{"formula": "Li2Si3C3", "sg": "P3m1, #156", "xc": "r2SCAN meta-GGA", "magnetic moment [μB per formula unit]": 0.00}
{"formula": "NdZnAsO", "sg": "P4/nmm, #129", "xc": "HISS", "remark": "other calculations of this phase find no net moment", "total spin moment [μB/formula unit]": 3.0}
{"formula": "Nb10Si6N", "sg": "P-31m, #162", "xc": "r2SCAN meta-GGA", "total spin moment per formula unit [μB]": 0.00}
{"formula": "Sb3AsO6", "sg": "R-3m, #166", "xc": "r2SCAN+rVV10", "total magnetic moment [μB/formula unit]": 0.00}
{"formula": "Ta9Ni2Os4C5", "sg": "I4/mmm, #139", "xc": "r2SCAN meta-GGA", "magnetic moment per formula unit [μB]": 0.00}
{"formula": "AgMnGeO4", "sg": "P6222, #180", "xc": "PBE+U", "remark": "another spin order may be lower", "M_tot [μB per formula unit]": 1.3}
{"formula": "PVO4", "sg": "Cmmm", "xc": "HSE06 hybrid DFT", "remark": "not the ground state; doubtful: the k-mesh, or the interpolation on it, may be too coarse", "total spin moment [μB/formula unit]": 1.25}
{"formula": "Fe4GeO8", "sg": "C2/m, #12", "xc": "r2SCAN+U", "total magnetic moment per formula unit [μ_B]": 0.00}
{"formula": "Li4Mn3Sn2O9", "sg": "P63cm", "xc": "HSE06 hybrid DFT", "magnetic moment [μB/formula unit]": 0.00}
{"formula": "LiMn2O4", "sg": "C2/m, #12", "xc": "r2SCAN+U", "M_tot [μB per formula unit]": 7.0}
{"formula": "tetragonal Fe2B", "xc": "HSE06+D3", "magnetic moment [μB per formula unit]": 4.98}
{"formula": "NdIrPt2Be2", "sg": "Cmmm", "xc": "r2SCAN+rVV10", "remark": "4f moments left out", "magnetic moment [μB per formula unit]": 0.00}